potassium cadmium chloride (K3Cd2Cl7) in I4/mmm by SevenNet-0 (machine-learned potential) → volume of the conventional unit cell (Z = 2) 724.7 Å³
calcium tungsten indium arsenide (Ca3WInAs5) in P63/m by r2SCAN → volume of the conventional unit cell 1530 Å³, number of atoms in the cell 60